Simulation summary

rhombohedral GaBiSe (space group R$\bar{3}$m)
functional: r2SCAN+rVV10
unit cell volume (hexagonal axes, Z = 6): 461.2 Å³
volume per atom: 25.62 Å³

SbAsSe3 (space group P21/c)
functional: HSE06+D3
unit cell volume (20 atoms): 499.8 Å³

monoclinic CoGe (space group C2/m)
functional: r²SCAN
unit cell volume: 207.4 Å³
number of atoms in the cell: 16
volume per atom: 12.97 Å³

orthorhombic BaZn$_2$ (space group Imma)
functional: r2SCAN+SOC
unit cell volume (12 atoms): 308.8 Å³

rhombohedral ordered CdS$_{0.5}$Se$_{0.5}$ (space group R$\bar{3}$m)
functional: GGA-PBE
unit cell volume (hexagonal axes): 264.6 Å³
number of atoms in the cell: 12
volume per atom: 22.05 Å³

cubic TiPtSi (space group F$\bar{4}$3m)
functional: LDA
unit cell volume (Z = 4): 195.4 Å³
volume per atom: 16.28 Å³

Li3Cu2P2 (space group P-4m2)
functional: r²SCAN
unit cell volume (7 atoms): 88.90 Å³

tetragonal ScTiGe (space group I4/mmm)
functional: r²SCAN
unit cell volume: 224.4 Å³
number of formula units Z: 4
volume per atom: 18.70 Å³

orthorhombic ordered PbSe$_{0.75}$Te$_{0.25}$ (space group Cmmm)
functional: LDA
unit cell volume: 452.1 Å³
number of atoms in the cell: 16
volume per atom: 28.26 Å³

Y2Cr2S5 (space group P21/m)
functional: r2SCAN+rVV10
unit cell volume: 362.7 Å³
number of formula units Z: 2
volume per atom: 20.15 Å³

La4GeP (space group P4/mmm)
functional: r²SCAN
unit cell volume (Z = 1): 184.2 Å³
volume per atom: 30.71 Å³

Ta5Nb3O12 (space group P1)
functional: r²SCAN
unit cell volume (20 atoms): 273.7 Å³

rhombohedral Cu$_3$TaSe$_3$Te (space group R3m)
functional: OFR2
unit cell volume (hexagonal axes, 24 atoms): 549.9 Å³
volume per atom: 22.91 Å³

orthorhombic Nb$_3$Ru (space group Immm)
functional: SCAN+rVV10
unit cell volume (Z = 2): 132.4 Å³

tetragonal CaRhBi$_2$ (space group P4/nmm)
functional: GGA-PBEsol
unit cell volume: 196.9 Å³
number of formula units Z: 2

tetragonal WVMoCr (space group P4mm)
functional: r²SCAN
unit cell volume: 56.15 Å³
number of atoms in the cell: 4